NaCrS2 (Fd-3m)
functional: GGA-PBE
volume of the conventional unit cell (64 atoms): 1137 Å³

Pb2Sn2HgTe5 (Cm)
functional: r2SCAN meta-GGA
volume of the conventional unit cell (Z = 2): 674.8 Å³

SnSi11 (Cm)
functional: GGA-PBE
volume of the conventional unit cell: 516.6 Å³
number of formula units Z: 2

scheelite ZrGeO4
functional: revPBE
volume of the conventional unit cell (24 atoms): 263.9 Å³

CrS (P63/mmc)
functional: r2SCAN+rVV10
remark: not the ground state
volume of the conventional unit cell: 66.01 Å³
number of atoms in the cell: 4
volume per atom: 16.50 Å³

Rb2MgHgBr6 (P4/m)
functional: r2SCAN meta-GGA
volume of the conventional unit cell: 319.3 Å³
number of formula units Z: 1

NaBr (Cmcm)
functional: PET-OMAD-S (machine-learned potential)
volume of the conventional unit cell (8 atoms): 221.8 Å³

TiAuZnAl (F-43m)
functional: GGA-PBEsol
volume of the conventional unit cell: 248.7 Å³
number of atoms in the cell: 16

Sc3Mg3Pd2 (P4/mmm)
functional: r2SCAN meta-GGA
volume of the conventional unit cell (8 atoms): 163.8 Å³

NbWOs6 (P-3m1)
functional: GGA-PBEsol
volume of the conventional unit cell: 232.4 Å³
number of formula units Z: 2

InGaS2 (R3m)
functional: PBE+D3(BJ)
volume of the conventional unit cell (hexagonal axes): 284.5 Å³
number of atoms in the cell: 12

FeHfO3 (Pnma)
functional: r2SCAN+U
volume of the conventional unit cell (20 atoms): 230.0 Å³

ZrMg2Ga (I4/mmm)
functional: PET-OMAD-S (machine-learned potential)
volume of the conventional unit cell (8 atoms): 160.5 Å³

K2Ca2PAs (P4mm)
functional: PET-OMat-S (machine-learned potential)
volume of the conventional unit cell: 197.0 Å³
number of atoms in the cell: 6
volume per atom: 32.83 Å³

BiTe2S6 (C2/m)
functional: vdW-DF-cx
volume of the conventional unit cell: 434.0 Å³
number of formula units Z: 2
volume per atom: 24.11 Å³

ScIn(AsO4)2 (I-4m2)
functional: r2SCAN meta-GGA
volume of the conventional unit cell (24 atoms): 283.2 Å³

K2MgZn2Se4 (C2/m)
functional: r2SCAN+rVV10
volume of the conventional unit cell (18 atoms): 442.4 Å³
volume per atom: 24.58 Å³

Sc4AlInN6 (Pm)
functional: PET-OMat-S (machine-learned potential)
volume of the conventional unit cell (Z = 1): 135.6 Å³
volume per atom: 11.30 Å³

InAs (P42/mnm)
functional: GGA-PBEsol
volume of the conventional unit cell: 238.3 Å³
number of formula units Z: 4

GeSiO4 (Cmmm)
functional: GGA-PBE
volume of the conventional unit cell (12 atoms): 107.1 Å³
volume per atom: 8.927 Å³

Li2Sr3CuP3 (P-62m)
functional: r2SCAN+rVV10
volume of the conventional unit cell: 195.2 Å³
number of formula units Z: 1

ZrVW (Imma)
functional: r2SCAN meta-GGA
volume of the conventional unit cell (Z = 4): 209.8 Å³

SnPb2Se3 (P-3m1)
functional: vdW-DF-C09
volume of the conventional unit cell: 171.3 Å³
number of atoms in the cell: 6

Ti2MnCo5B2 (P4/mbm)
functional: r2SCAN meta-GGA
volume of the conventional unit cell (20 atoms): 210.0 Å³
volume per atom: 10.50 Å³